Computed values

DFT-PBE run on zircon-type ScPO4 finished: unit cell volume = 259.8 Å³, number of atoms in the cell = 24
DFT-PBEsol run on HfTa2NbC4 (Pmm2) finished: unit cell volume (8 atoms) = 89.89 Å³
PET-MAD-S 1.6 (machine-learned potential) run on AgCuNiSn (F-43m) finished: unit cell volume = 239.2 Å³, number of atoms in the cell = 16
r2SCAN+rVV10 run on BaSrCuGaO3Se (P4/nmm) finished: unit cell volume = 252.8 Å³, number of formula units Z = 2, volume per atom = 15.80 Å³
DFT (LDA) run on HgZn3SeSTe2 (Cm) finished: unit cell volume (16 atoms) = 407.0 Å³
DFT-PBEsol run on Ta3OsRu2Fe3Zn3 (Imm2) finished: unit cell volume (Z = 2) = 325.4 Å³
DFT (r2SCAN) run on Sr2Y2CP2 (Cm) finished: unit cell volume = 793.5 Å³, number of atoms in the cell = 28
DFT (r2SCAN) run on HfV2Ta6C6 (Immm) finished: unit cell volume = 377.9 Å³, number of formula units Z = 2
r2SCAN+rVV10 run on ZnIn2NF5 (Pmn21) finished: unit cell volume (Z = 2) = 236.9 Å³
DFT-PBE run on Pd (Fm-3m) finished: unit cell volume = 61.20 Å³, number of atoms in the cell = 4
DFT-PBE run on MoCo (P4/mmm) finished: unit cell volume (Z = 3) = 80.15 Å³
DFT (r2SCAN) run on tetragonal CsO2 finished: unit cell volume = 138.5 Å³, number of atoms in the cell = 6
EAM (force field) run on TiMo7 (Im-3m) finished: unit cell volume = 252.8 Å³, number of formula units Z = 2, volume per atom = 15.80 Å³
DFT (r2SCAN) run on Hf2CoRh (P4/mmm) finished: unit cell volume = 66.36 Å³, number of atoms in the cell = 4
DFT (r2SCAN) run on MgY2Cu (Cmmm) finished: unit cell volume (8 atoms) = 195.4 Å³
PBE0 run on Ag2CdGeTe2Se2 (C2) finished: unit cell volume = 469.5 Å³, number of atoms in the cell = 16